DFT results

La₄Bi₃As (space group Cmmm) / r2SCAN+rVV10 / energy above the convex hull 29 meV/atom / energy of cohesion 4.86 eV per atom / density of states at the Fermi energy 0.08 per eV per atom / bare linear specific-heat coefficient γb 1.52 mJ/(mol K²) / crystallographic density Dx 7.55 g cm⁻³ / formation energy with SOC -1.405 eV per atom
MnCrN2 (space group P4/mmm) / r2SCAN, quasi-harmonic to first order, at constant pressure, with the electrons' part, if any / CP (r²SCAN, T = 300 K) 78.8 J/(mol K)